Computed values

r2SCAN predicts that Sc₄SnGeC (Cmcm, no. 63) has a Re(ε) at 633 nm of 6.9 and an imaginary part of the dielectric constant at a wavelength of 633 nm of 20.

r²SCAN with HSE06 band edges gives crystalline Lu3Mg on amorphous HfSiO4 (remark: a learned potential made the glass; doubtful) a p-type Schottky barrier of 5.051 eV.

r2SCAN predicts that rubidium silicide (RbSi) (I4₁/acd, no. 142) has an elastic stiffness C11 of 28.0 GPa, an elastic stiffness C12 of 11.2 GPa, an elastic stiffness C13 of 11.1 GPa, an elastic stiffness C33 of 31.1 GPa, an elastic stiffness C44 of 10.5 GPa and an elastic stiffness C66 of 11.4 GPa.

r²SCAN+rVV10 gives body-centered tetragonal In (101) on top of tetragonal LaOF (001) a shortest interfacial contact distance of 2.41 Å and an interface dipole of -0.0815 eV.

HSE06+SOC predicts that holes in CdO (Pm-3m) has a thermopower at 300 K for a doping level of 1e+18 cm⁻³ of 1 μV/K, a thermopower at 300 K for a doping level of 1e+19 cm⁻³ of 6 μV/K, a thermopower at 300 K for a doping level of 1e+20 cm⁻³ of 39 μV/K and a thermopower at 300 K for a doping level of 1e+21 cm⁻³ of 98 μV/K.

r2SCAN gives Sc₃Co₈In (P3m1, no. 156) a Vzz(In) of 1.56 ×10²¹ V/m², an asymmetry parameter of the electric field gradient at In of 0.00, a magnitude of e²qQ/h at the In site of 29.1 MHz and a highest In NQR frequency of 4.84 MHz.

r2SCAN gives La2Mg4RhCu (Amm2) an elastic stiffness C11 of 73.0 GPa, an elastic stiffness C12 of 49.8 GPa, an elastic stiffness C13 of 31.2 GPa, an elastic stiffness C22 of 62.8 GPa, an elastic stiffness C23 of 34.5 GPa and an elastic stiffness C33 of 96.3 GPa.

PBEsol predicts that Ni3C (R-3c) has a shear modulus of 75 GPa and a Young's modulus E of 203 GPa.

r²SCAN+rVV10 gives bcc Na (110) on top of orthorhombic YSi (010) an interfacial work of separation of 0.71 J/m^2, a shortest interfacial contact distance of 3.30 Å and a contact potential across the interface of 0.43 eV.

r2SCAN gives Pd6AlSb2 (P-62m) an intensity reflection coefficient at 450 nm of 53 %, an intensity reflection coefficient at 550 nm of 61 %, an intensity reflection coefficient at 633 nm of 59 % and an intensity reflection coefficient at 650 nm of 58 %.

r2SCAN gives teepleite (Na₂[B(OH)₄]Cl) a per-axis rms displacement of Na atoms from equilibrium at 0 K of 0.068 Å, a per-axis rms displacement of H atoms from equilibrium at 0 K of 0.139 Å, a per-axis rms displacement of B atoms from equilibrium at 0 K of 0.058 Å, a per-axis rms displacement of O atoms from equilibrium at 0 K of 0.066 Å and a per-axis rms displacement of Cl atoms from equilibrium at 0 K of 0.060 Å.

r2SCAN gives PbTiO3 (Imma) a Pb 6s orbital occupancy per atom of 1.9, a VBM-referenced center of mass of the occupied Pb 6s partial DOS of -5.66 eV, a Pb 6p orbital occupancy per atom of 0.8, a VBM-referenced center of mass of the occupied Pb 6p partial DOS of -3.71 eV, a Ti 3d orbital occupancy per atom of 1.9 and a VBM-referenced center of mass of the occupied Ti 3d partial DOS of -3.76 eV.

r²SCAN+U shifted to the HSE06 gap predicts that monoclinic perovskite bismuth manganite (C2/c, no. 15) has a n(0) of 2.67, an optical dielectric constant of 7.13, a n at 589 nm of 2.98, a long-wavelength Δn of 0.099, a birefringence at 589 nm of 0.284 and a photon energy at which the direct absorption coefficient reaches 1 μm⁻¹ of 1.71 eV.

r²SCAN+rVV10 shifted to the HSE06 gap predicts that CsMgCd₃As₃ (Pmm2, no. 25) has a n(0) of 3.15, an optical dielectric constant of 9.90, a n at 589 nm of 3.73, a long-wavelength Δn of 0.023, a birefringence at 589 nm of 0.173 and a photon energy at which the direct absorption coefficient reaches 1 μm⁻¹ of 1.24 eV.

r²SCAN+rVV10 predicts that amorphous Sb34As20Se46 (remark: a learned potential made the glass) has an ε∞ of 12.1 and an εs of 27.3.

r²SCAN+rVV10 gives Ba5LaS6 (C2/m) a calculated VBM–CBM gap of 0.00 eV.

r²SCAN+rVV10 gives Sr₃Pa₂MgP₆ (C2/m, no. 12) an E_above_hull of 46 meV/atom, an energy of cohesion of 4.86 eV atom⁻¹, a density of 5.14 g/cc and a formation energy with SOC of -1.319 eV atom⁻¹.

r2SCAN gives TiNbMn4 (P63mc) a density of 6.92 g/cc, an energy of cohesion of 4.09 eV atom⁻¹ and an electronic DOS g(EF) of 0.78 per eV per atom.

PBEsol predicts that the Y₃Zr₃NiSb₂(112̄1) surface (P6̄2m, no. 189) (no spin) has a surface energy γ of 1.32 J/m^2.

HSE06 gives interstitial H in delafossite AgScO2 (R-3m) a (-/+) charge transition level above the VBM of 2.56 eV and a (-/+) charge transition level below the CBM of 0.96 eV.

r2SCAN gives La₂Mg₂Co (P4/mmm, no. 123) an Im ε_inter at ħω = 0.5 eV of 89, an Im ε_inter at ħω = 0.75 eV of 50, an Im ε_inter at ħω = 1 eV of 35, an Im ε_inter at ħω = 1.25 eV of 29, an Im ε_inter at ħω = 1.5 eV of 23 and an Im ε_inter at ħω = 2 eV of 11.

r²SCAN+SOC predicts that ordered Y₂Se₀.₅S₂.₅ (Immm, no. 71) has a spin splitting of the valence band of 0.00 meV, a coefficient α of the SOC-induced valence-band spin splitting of 0.00 eV Å, a CB spin splitting of 0.00 meV and a linear spin-splitting coefficient of the conduction band of 0.00 eV Å.

r2SCAN gives ScOsGe (P6̄2m, no. 189) a wavelength of the reflectance dip of 500 nm and a reflectance at the dip of 46 %.

r²SCAN+rVV10 predicts that CaReO₄I (C2/m, no. 12) has a hole mass along the b-axis of 3.5 m_0 and an effective mass of holes in the a direction of 8.6 m_0.

r²SCAN+DMFT at 600 K with a fixed double counting, paramagnetic gives HfTiZnN (Cmcm, no. 63) (double counting: fixed, bands: r2scan, kelvin: 600) a paramagnetic DMFT band gap of 0.0 eV, a m*/m_band (DMFT) of 1.14, an electronic specific heat coefficient γ per formula unit from dynamical mean-field theory of 4.9 mJ/(mol K²), a largest persistent on-site moment along one axis in the paramagnetic DMFT solution of 0.13 μ_B and a maximum DMFT instantaneous local moment √⟨m_z²⟩ of 1.61 μ_B.

r2SCAN predicts that Y₂Ag₂Se₃S (Cm, no. 8) has an optical dielectric constant of 7.64, an ionic contribution to the dielectric constant of 9.52, an index of refraction of 2.76, a birefringence Δn of 0.133, a sub-bandgap reflectance of 0.220 and an αel of 31.5 Å³ per formula unit.

r2SCAN predicts that the Ag₂Au₂In(0 1 0) surface (C2/c, no. 15) has a workfunction of 4.53 eV.

GW (G0W0 from HSE06) gives W₃S₅Se (P3m1, no. 156) a calculated smallest direct gap of 1.928 eV.

HSE06 predicts that Y on Hf's site next to Y on Zr's site in HfZrO4 (Pc) (an ordered alloy) (remark: the host may rearrange around Y_Hf–Y_Zr(+2); the host may rearrange around Y_Hf–Y_Zr(+1)) has a (+/2+) charge transition level above the VBM of 0.43 eV and a (+/2+) charge transition level below the CBM of 5.15 eV.

r2SCAN predicts that Ag₂BiF₆ (C2/m, no. 12) has a density-of-states mass of conduction electrons of 10 m_0, a Nc at 300 K of 8.1e+20 cm⁻³, an energy distance to the next-lowest conduction band with the same spin orientation of 3.47 eV, an energy separation to the opposite-spin conduction band minimum of 3.43 eV, a hole effective mass of 5.0 m_0 and a valence-band density-of-states effective mass of 6.0 m_0.

r2SCAN predicts that SiO2 (C2221) has a largest component of the Pockels tensor of 0.21 pm/V, a max. electro-optic FOM (n³r) of 0.67 pm/V and a maximum electro-optic figure of merit n³r/ε (ε along the field) of 0.17 pm/V.

r²SCAN with HSE06 band edges gives a potassium interstitial (Kᵢ) in potassium borohydride (KBH₄) (P4₂/nmc, no. 137) (in equilibrium with the phases into which the crystal would decompose) (remark: further charges may be stable) an E_form at the VBM (q = +1) of -4.25 eV.